Calculated properties

Ba2ZnTeO6 (#166), conduction-band electrons
functional: HSE06+SOC
(PF/τ)_max (300 K): 2.7 ×10¹⁰ W/(m K² s)
(PF/τ)_max (600 K): 7.5 ×10¹⁰ W/(m K² s)
(PF/τ)_max (900 K): 13 ×10¹⁰ W/(m K² s)